AgC2N3 in #63 | LDA | unit cell volume: 298.1 Å³ | number of atoms in the cell: 24
BaO in F-43m | rigid-ion Morse (force field) | volume of the conventional unit cell (Z = 4): 228.8 Å³
Li2InGaSe2Te2 in #39 | PBEsol | unit cell volume: 884.9 Å³ | number of atoms in the cell: 32
Ba2CoAuN in #123 | PET-OMat-S (machine-learned potential) | volume of the conventional unit cell (Z = 1): 120.7 Å³ | volume per atom: 24.13 Å³